compound	symmetry	method	remark	magnetic moment [μB per formula unit]
Na2Mn3Te3O16	C2, No. 5	r2SCAN	another spin order may be lower	9.00